{"compound": "Ba2SrAs", "space_group": "R3m", "method": "r2SCAN+rVV10", "cell volume (hexagonal axes) [Å³]": 637.8, "number of atoms in the cell": 12, "volume per atom [Å³]": 53.15}
{"compound": "rhombohedral B₆Ge", "space_group": "R3̄m, #166", "method": "PET-OMat-S (machine-learned potential)", "cell volume V (hexagonal axes, 42 atoms) [Å³]": 399.7, "volume per atom [Å³]": 9.518}
{"compound": "triclinic Br₆Ga₂Si", "space_group": "P1̄, #2", "method": "r2SCAN+D4", "cell volume V (18 atoms) [Å³]": 617.8, "volume per atom [Å³]": 34.32}
{"compound": "hexagonal Al₃La₃Si₂Zn", "space_group": "P6̄2m, #189", "method": "r2SCAN meta-GGA", "cell volume (Z = 1) [Å³]": 202.7}
{"compound": "tetragonal Lu₂O₄Zn", "space_group": "I4/mmm, #139", "method": "PET-MAD-S 1.6 (machine-learned potential)", "unit cell volume [Å³]": 165.6, "number of formula units Z": 2}
{"compound": "orthorhombic O₈PdSn₃", "space_group": "Cmmm, #65", "method": "r2SCAN+rVV10", "unit-cell volume (24 atoms) [Å³]": 279.6}
{"compound": "monoclinic Cu₃In₂O₆", "space_group": "C2/m, #12", "method": "HSE06 hybrid DFT", "volume of the conventional unit cell (Z = 2) [Å³]": 267.3, "volume per atom [Å³]": 12.15}
{"compound": "orthorhombic MoTa₃", "space_group": "Immm, #71", "method": "r2SCAN meta-GGA", "unit cell volume [Å³]": 138.9, "number of formula units Z": 2}
{"compound": "tetragonal CoPd", "space_group": "P4/mmm, #123", "method": "PET-OMat-S (machine-learned potential)", "volume of the conventional unit cell [Å³]": 26.62, "number of atoms in the cell": 2, "volume per atom [Å³]": 13.31}
{"compound": "monoclinic AgInSe₄Zn₂", "space_group": "Pm, #6", "method": "PET-MAD-S 1.6 (machine-learned potential)", "unit cell volume (8 atoms) [Å³]": 202.6, "volume per atom [Å³]": 25.33}
{"compound": "orthorhombic As₄Cs₂In₂K₂Zn", "space_group": "Pccm, #49", "method": "r2SCAN meta-GGA", "cell volume V [Å³]": 725.3, "number of atoms in the cell": 22}
{"compound": "rhombohedral Al₂Ba₃Te₆", "space_group": "R3̄c, #167", "method": "HSE06 hybrid DFT", "cell volume (hexagonal axes, Z = 6) [Å³]": 2665, "volume per atom [Å³]": 40.38}